{"compound": "NbNi2Pt6", "space_group": "C2/m", "method": "r2SCAN meta-GGA", "second-order elastic constant C11 [GPa]": 351, "second-order elastic constant C12 [GPa]": 202, "second-order elastic constant C13 [GPa]": 187, "second-order elastic constant C22 [GPa]": 318, "second-order elastic constant C23 [GPa]": 209, "second-order elastic constant C33 [GPa]": 334}
{"compound": "lanthanum disilicate", "space_group": "C2/m", "system": "Mg atom occupying a La lattice site (Mg_La)", "method": "HSE06 hybrid DFT", "remark": "further charges may be stable", "charge-state transition level (0/−1) referenced to the VBM [eV]": 0.89, "charge-state transition level (0/−1) under the CBM [eV]": 5.34}
{"compound": "KPb₄LaSe₆", "space_group": "I4₁/amd", "method": "r2SCAN+rVV10", "bulk modulus B_0 [GPa]": 46}
{"compound": "Cr₂Ni₆Ir", "space_group": "Fmmm", "method": "r2SCAN meta-GGA", "maximum sphere-projected spin moment [μ_B]": 2.46}
{"compound": "Pd₃(AsO₄)₂", "space_group": "P1̄", "method": "HSE06 hybrid DFT", "computed energy band gap [eV]": 2.56}
{"compound": "Rb₃Sc₂Cl₉", "space_group": "R3̄c", "system": "(112̄0)-oriented surface, terminated by Rb₂Cl₂ over RbCl, from the bulk band edges", "method": "HSE06 hybrid DFT", "valence band maximum below the vacuum level [eV]": 7.24}
{"compound": "YZr₂Sn", "space_group": "Cmcm", "method": "r2SCAN meta-GGA", "mean imaginary part of the interband dielectric function from 800 to 2500 nm": 36}
{"compound": "Sc₆As₅Se", "space_group": "C2/m", "method": "r2SCAN meta-GGA", "second-order elastic constant C11 [GPa]": 172, "second-order elastic constant C12 [GPa]": 45.7, "second-order elastic constant C13 [GPa]": 56.8, "second-order elastic constant C22 [GPa]": 173, "second-order elastic constant C23 [GPa]": 57.4, "second-order elastic constant C33 [GPa]": 161}
{"compound": "CaMgAuIn", "space_group": "Amm2", "method": "r2SCAN meta-GGA", "bandgap calculated with spin–orbit coupling (SOC) [eV]": 0.00}
{"compound": "HZO", "space_group": "Cmmm", "method": "r2SCAN meta-GGA", "cohesive energy with SOC [eV atom⁻¹]": 7.55}
{"compound": "Th₂CoSi₂", "space_group": "C2/m", "method": "r2SCAN meta-GGA", "computed energy band gap [eV]": 0.00}
{"compound": "zinc-blende aluminum antimonide", "system": "-2% uniaxial strain along [111]", "method": "PET-OMat-S (machine-learned potential)", "strain energy E_s [meV per atom]": 3.341, "σ_uniaxial (tensile > 0) [GPa]": -1.772}
{"compound": "AuRh₂Se₄", "space_group": "Fd3̄m", "method": "r2SCAN meta-GGA", "N(E_F) [per eV per atom]": 0.62}
{"compound": "Ag2ZnSiTe4", "space_group": "I-4", "system": "electrons", "method": "r2SCAN + spin-orbit coupling", "remark": "The undoped crystal's own electrons and holes change the coefficient by 10 μV/K or more up to 10¹⁸ per cm³ at 900 K, and the second set's often at heavier doping and lower temperature too. Those values hang on the gap, and on giving electrons and holes the same relaxation time. r2SCAN usually makes a gap too narrow. HSE06 gives these bands a gap of 1.38 eV", "Seebeck coefficient S at T = 900 K and doping concentration 1e+18 cm⁻³ [μV/K]": -552, "Seebeck coefficient S at T = 900 K and doping concentration 1e+19 cm⁻³ [μV/K]": -372, "Seebeck coefficient S at T = 900 K and doping concentration 1e+20 cm⁻³ [μV/K]": -207, "Seebeck coefficient S at T = 900 K and doping concentration 1e+21 cm⁻³ [μV/K]": -89}
{"compound": "RbNaMg₂As₂", "space_group": "P4mm", "method": "DFT (PBEsol)", "lowest zone-center optical phonon frequency (negative if imaginary) [cm⁻¹]": 76.88}
{"compound": "V₉S₈", "space_group": "P1", "method": "r2SCAN meta-GGA", "occupation n_3d per V atom": 3.9, "DOS-weighted average of E − E_VBM over occupied V 3d states [eV]": -2.10, "occupation n_3p per S atom": 4.7, "DOS-weighted average of E − E_VBM over occupied S 3p states [eV]": -4.68}